| crystal | space group | case | theory | mean surface energy γ [J m⁻²] | average tensile surface stress (τ11 + τ22)/2 [N/m] |
|---|---|---|---|---|---|
| Zr4CO | P2/m | (001) surface, ending in O over Zr and, on the other side, ending in Zr over Zr and C | r2SCAN meta-GGA | 1.56 | 0.2 |
| FeSi4P4 | P1 | (100) surface, ending in Si over P, Si and Fe and, on the other side, ending in P over SiP | r2SCAN meta-GGA | 1.42 | 1.5 |